{"formula": "K₃ScV₂O₈", "sg": "#164", "xc": "r²SCAN", "unit cell volume (Z = 1) [Å³]": 212.8}
{"formula": "Ba4O3", "sg": "R-3m", "xc": "r2SCAN+rVV10", "unit cell volume (hexagonal axes, Z = 3) [Å³]": 541.8}